DFT results

TiGe2(111) contact on hexagonal ZnS(10-10) [4H polytype] by r2SCAN+rVV10 with HSE06 band edges (remark: this method failed a lab check: a barrier's change between two metals on one substrate) → electron barrier 1.91 eV, hole barrier 1.53 eV
Cu2C3S3 [#2], zinc-on-copper substitution (site 3 of 3), substituted fraction x = 1/8 by r²SCAN → lattice constant a 3.937 Å, lattice constant b 8.194 Å, lattice constant c 8.314 Å, mean distance from the doped site to its 3 nearest neighbours 2.380 Å, change in volume per atom 1.097 %